First-principles data

AlCs3O3 (P2_1/c) by DFT (r2SCAN) -> specific heat c_v at 298 K 0.311 J/g·K
Sr2H3I (P-3m1) by DFT (r2SCAN) -> specific heat c_v at 298 K 0.329 J/g·K
KCoPO4·H2O (Pc) by r²SCAN+U -> specific heat c_v at 298 K 0.745 J/g·K
WCrF6 (R-3) by r²SCAN+U -> specific heat c_v at 298 K 0.464 J/g·K
MoBiO4F (C2/m) by DFT (r2SCAN) -> specific heat c_v at 298 K 0.357 J/g·K
Sm(SeO3)Cl (Pnma) by DFT (r2SCAN) -> specific heat c_v at 298 K 0.388 J/g·K
K5NaCe2(SO4)6 (C2/m) by r²SCAN+U -> specific heat c_v at 298 K 0.604 J/g·K
Cu2(OH)3Cl (P21/m) by r²SCAN+rVV10 -> specific heat c_v at 298 K 0.655 J/g·K
Al3AgAs2Se2 (P-4m2) by DFT (r2SCAN) -> specific heat c_v at 298 K 0.363 J/g·K
NdTeF (P4/nmm) by DFT (r2SCAN) -> specific heat c_v at 298 K 0.245 J/g·K
RhCoAgF6 (P312) by r²SCAN+U -> specific heat c_v at 298 K 0.496 J/g·K
InLa3O6 (Cmc2_1) by DFT (r2SCAN) -> specific heat c_v at 298 K 0.336 J/g·K